Q: What does TM give for Mg₆In₂O (space group P4/mmm, no. 123)?
A: The atomic volume is 18.7 Å³/atom.

Q: What does r²SCAN give for Ba₆NiPdAu₂ (space group R3, no. 146)?
A: The formation energy per atom is -0.39 eV per atom.

Q: What does r²SCAN give for YbOs₂Al₁₀ (space group Cmcm, no. 63)?
A: The Bader volume averaged over Yb sites is 15.8 Å³, the Bader volume averaged over Os sites is 42.6 Å³ and the Bader volume averaged over Al sites is 10.9 Å³.

Q: What does r²SCAN give for Al₁₀Ge₂O₁₉ (space group Cmc2₁, no. 36)?
A: The energy above the hull (EAH) is 67 meV per atom, the E_coh per atom is 6.11 eV per atom and the density is 3.44 g/cm³.

Q: What does HSEsol give for the MgIr₄ (110) surface (space group I4/m, no. 87) (film thickness 12.9 Å)?
A: The electronic density of states near the Fermi level (within about 0.2 eV) is 0.535 states/eV per atom.

Q: What does HSE give for CaVO₃ (space group C2/c, no. 15)?
A: The theoretical electronic band gap is 1.56 eV.

Task: estimate the WC result for Cd5Se4Te (space group I4/mmm) (on the lattice of Sn5Se4Te).
Answer: electronic density of states near the Fermi level (within about 0.2 eV) 0.464 states/eV per atom

Task: estimate the GGA-PBEsol result for CoIrAl₂ (space group P4/mmm, no. 123) (superlattice with a 3 + 3 repeat).
Answer: density 10.24 g/cm³, mean nearest-neighbor separation 2.507 Å, unit-cell parameter a 2.925 Å, length of lattice vector c 17.35 Å, average bond length from Co to its 8 closest atoms 2.475 Å and average bond length from Ir to its 8 closest atoms 2.574 Å

Q: What does r2SCAN with HSE06 band edges give for W incorporated on the Hf sublattice (WHf) in o-HfO₂ (space group Pca2₁, no. 29) (remark: further charges may be stable)?
A: The number of unpaired electrons (q = +2) is 0.00, the number of unpaired electrons (q = +1) is 1, the number of unpaired electrons (q = 0) is 2, the number of unpaired electrons (q = -1) is 3 and the number of unpaired electrons (q = -3) is 1.

Task: estimate the r²SCAN result for NiIrGa (space group C2/m, no. 12).
Answer: shear modulus G 85.6 GPa, Young's modulus (Y) 228 GPa, Poisson's ratio ν 0.33, density 13.8 g/cm³, inverse volume compressibility 229 GPa and universal anisotropy index A^U 1.1

Task: estimate the r2SCAN+rVV10 result for Cs₂Rb₂HgSb₂ (space group R3̄m, no. 166).
Answer: number of electrons in occupied 5p states per Cs atom 6.0, VBM-referenced center of mass of the occupied Cs 5p partial DOS -9.53 eV, number of electrons in occupied 4p states per Rb atom 6.0, VBM-referenced center of mass of the occupied Rb 4p partial DOS -12.19 eV, number of electrons in occupied 5d states per Hg atom 9.9 and VBM-referenced center of mass of the occupied Hg 5d partial DOS -7.12 eV

Q: What does r²SCAN give for YMgB₁₄ (space group Imma, no. 74)?
A: The absorption cross section per unit volume of a small sphere in water from 400 to 700 nm is 5.4 μm²/μm³ and the absorption cross section per unit volume of a small sphere in water from 700 to 1350 nm is 9.0 μm²/μm³.

Q: What does HSE give for Ba₄CoRe₂O₁₂ (space group R3̄m, no. 166)?
A: The theoretical electronic band gap is 2.49 eV.

Task: estimate the r2SCAN with HSE06 band edges result for O incorporated on the F sublattice (OF) in sellaite (MgF₂) (at the chemical potential limit most favorable to the defect).
Answer: formation energy at the VBM for charge state 0 1.57 eV and formation energy at the VBM for charge state -1 6.73 eV

Task: estimate the r²SCAN result for the CuMoO₄-III (101) surface (top layer O, then O).
Answer: outward relaxation of surface O atoms relative to the slab center 0.00 Å

Q: What does r²SCAN give for BaFeRuAs2 (space group I-4m2)?
A: The net magnetization is 0.00 μ_B/atom.

Q: What does GGA-PBEsol give for the Ti₃FeIr₂ (110) surface (space group P4/mmm, no. 123) (film thickness 4.1 Å)?
A: The electronic density of states near the Fermi level (within about 0.2 eV) is 1.166 states/eV per atom, the near-EF spin polarization is -4.47 % and the largest on-site spin moment is 1.854 Bohr magnetons.

Task: estimate the HSE result for TiWSi (space group I4mm).
Answer: atomic volume 14.8 Å³/atom

Q: What does HSE give for CaIn₂I₂Br₂ (space group C2/m, no. 12)?
A: The theoretical direct band gap is 3.50 eV, the theoretical E_gap with SO coupling is 3.18 eV and the theoretical smallest same-k valence-to-conduction gap with SOC is 3.40 eV.

Q: What does PBEsol+U give for Cs₂RbMnO₄ (space group Imm2, no. 44) (parallel spins)?
A: The theoretical electronic band gap is 1.95 eV.

Q: What does Boltzmann equation in r2SCAN give for Li₂Zn₂InGaP₄ (space group P3m1, no. 156)?
A: The r2SCAN BTE coherent share of κ_lat at 300 K is 6.36 %, the ratio of largest to smallest principal lattice thermal conductivity at 300 K from the phonon Boltzmann equation at the r²SCAN level is 1.84, the κ_lat along the lowest-conductivity axis (T = 300 K, BTE, r²SCAN) is 2.16 W/(m K), the r2SCAN BTE mode-averaged phonon linewidth normalized by frequency at 300 K is 3.27 % and the r2SCAN direction-averaged lattice thermal conductivity κL at 300 K is 3.4 W/(m K).

Task: estimate the r²SCAN result for MnPd3 (space group I4/mmm).
Answer: λ at the reflectance dip 750 nm and reflectance R(λ_dip) 56 %

Task: estimate the r²SCAN result for Sr₄NpN₅ (space group I4, no. 79).
Answer: energy above the hull (EAH) 0.0 meV per atom, E_coh per atom 4.64 eV per atom, density 6.27 g/cm³ and DFT+SOC formation energy -1.120 eV per atom

Q: What does r²SCAN give for the B2 AgZn (211) surface?
A: The work function is 4.25 eV.